Simulation summary

| Crystal | Space group | System | Method | Remark | Conduction band minimum below the vacuum level [eV] |
|---|---|---|---|---|---|
| C₂₄H₂₂Na₂O₁₂P₄(001) surface | P1̄, No. 2 | Na-terminated, with O beneath, from the bulk band edges | r2SCAN+rVV10 | - | 2.0 |
| PrKSiS₄(101̄) surface | P2₁, No. 4 | Pr-terminated, with S beneath, from the bulk band edges | r2SCAN+rVV10 | 4f levels left out | 2.4 |
| MoWS₃Se | - | 2D sheet | revTPSS | doubtful | 4.2 |
| Si₂ON₂(010) surface | Cmc2₁, No. 36 | terminated by 2 N, with 2 Si beneath, from the bulk band edges | HSE | - | 1.2 |